Task: estimate the HSE result for BaLuPd2P2 (space group P-3m1) (with the lattice vectors of BaLaPd2P2).
Answer: D(E) averaged from about 0.2 eV below to about 0.2 eV above E_F 0.182 states/eV per atom